| Compound | Space group | Theory | Remark | Result |
|---|---|---|---|---|
| Rh4Ni3Si | I4/mmm | DFT (r2SCAN) | - | maximum ρλ over the transport axes 12.0 ×10⁻¹⁶ Ω m²; current spin polarization -5 % |
| C12H12CuN2O6 | Cc | r²SCAN+rVV10 | - | energy above the hull (EAH) 203 meV/atom; cohesive energy per atom 4.99 eV atom⁻¹; calculated density 1.78 g/cm3 |
| amorphous As40Se40Te20 | - | r²SCAN+rVV10 | a learned potential made the glass | electronic dielectric constant 10.5; static relative permittivity 16.0 |
| Pd5Sr6O15 | C2 | DFT (r2SCAN) | - | enthalpy of formation -1.78 eV atom⁻¹ |